formula, symmetry, functional, remark, total spin moment per formula unit [μB]
Cs3Er2Cl9, R-3c, r2SCAN+rVV10, 4f moments left out, 0.00
LaAlF6, R-3m, r²SCAN, -, 0.00